Computed values

[PBEsol+DMFT] MgNbCu4 (space group F-43m), using the MgHfCu4 cell parameters: electronic heat capacity coefficient = 16.224 mJ/(mol K²)
[r²SCAN] Ca2IrAgC (space group P4/mmm): E_hull = 24 meV/atom, cohesive energy of the solid = 4.70 eV/atom, total DOS at the Fermi energy = 0.32 per eV per atom, bare electronic specific heat coefficient γ = 3.75 mJ/(mol K²), D_calc = 6.46 g cm⁻³, ΔE_f with SOC = -0.343 eV/atom
[r²SCAN] Ni6CuAl (space group P4/mmm): E_hull = 38 meV/atom, cohesive energy of the solid = 4.60 eV/atom, total DOS at the Fermi energy = 0.68 per eV per atom, bare electronic specific heat coefficient γ = 12.72 mJ/(mol K²), D_calc = 8.47 g cm⁻³
[r2SCAN+U] NiCoFeF6 (space group P4_2nm): C_v(50 K) = 29.7 J/(mol K), C_v(100 K) = 88.2 J/(mol K), C_v(200 K) = 161.1 J/(mol K), C_v(298 K) = 190.8 J/(mol K), C_v(600 K) = 215.1 J/(mol K), C_v(1000 K) = 221.4 J/(mol K)